Formula	Space group	Functional	Effective mass of electrons [mₑ]
K₂Co(C₂O₄)₂·6H₂O	P2₁/c	r²SCAN+U+rVV10	4.40